DFT results

HSE06 gives the Si_{Al}-V_{O} associate in alpha-alumina (remark: Si_Al–v_O can rearrange into a lower defect; shallow levels aren't counted) a highest stable charge state q_max of 3 e. HSE06 predicts that the In_{Sn}-Sb_{Sn} associate in rutile tin dioxide (remark: shallow levels aren't counted) has a highest stable charge state q_max of 1 e and a most negative stable charge state of 0 e. HSE06 gives the Mg_{Zn}-F_{i} associate in IGZO (P2/m) (an ordered alloy) (remark: Mg_Zn–F_i can rearrange into a lower defect; shallow levels aren't counted) a highest stable charge state q_max of 2 e and a most negative stable charge state of -1 e. HSE06 predicts that the S_{C}-S_{C} associate in 4H-silicon carbide (remark: S_C–S_C(+4) may not be converged; shallow levels aren't counted) has a highest stable charge state q_max of 4 e. HSE06 predicts that C on O's site next to Zr on In's site in bixbyite In2O3 (Ia-3) (remark: C_O–Zr_In(+7) may not be converged; shallow levels aren't counted) has a highest stable charge state q_max of 7 e. HSE06 predicts that the Ga_{Al}-O_{N} associate in aluminum nitride (remark: shallow levels aren't counted) has a highest stable charge state q_max of 1 e and a most negative stable charge state of -1 e. HSE06 gives the point defect H_{i} in tungstenite (tungsten disulfide) (P63/mmc) (remark: shallow levels aren't counted) a highest stable charge state q_max of 1 e and a most negative stable charge state of -1 e. HSE06 predicts that the Si_{As}-V_{B} associate in cubic boron arsenide (remark: shallow levels aren't counted) has a highest stable charge state q_max of 0 e and a most negative stable charge state of -2 e. HSE06 predicts that the Al_{C}-Be_{C} associate in cubic diamond (carbon) (remark: shallow levels aren't counted) has a highest stable charge state q_max of 1 e and a most negative stable charge state of -1 e. HSE06 gives the S_{P}-V_{Ga} associate in gallium phosphide (remark: shallow levels aren't counted) a highest stable charge state q_max of 0 e and a most negative stable charge state of -2 e. HSE06 predicts that the Se_{Si}-F_{i} associate in silicon (remark: shallow levels aren't counted) has a highest stable charge state q_max of 1 e and a most negative stable charge state of 0 e. HSE06 gives the Fe_{Ga}-Li_{Ga} associate in β-gallium oxide (C2/m) (remark: shallow levels aren't counted) a highest stable charge state q_max of 2 e and a most negative stable charge state of -2 e.